Simulation summary

At the r²SCAN+rVV10 level, Mo2CrSe2S4 [R3m, no. 160] shows a n(Cr 3d) per atom summed over filled states of 5.0, an occupied Cr 3d band center relative to the valence band maximum of -2.29 eV, a n(Mo 4d) per atom summed over filled states of 5.1, an occupied Mo 4d band center relative to the valence band maximum of -3.63 eV, a n(Se 4p) per atom summed over filled states of 4.3 and an occupied Se 4p band center relative to the valence band maximum of -3.21 eV.

At the r²SCAN+rVV10 level, CsAuS3 [C2/c] (at 300 K) shows a 50% thermal conductivity accumulation frequency at 100 nm grain size of 32 cm⁻¹ and a 90% thermal conductivity accumulation frequency at 100 nm grain size of 109 cm⁻¹.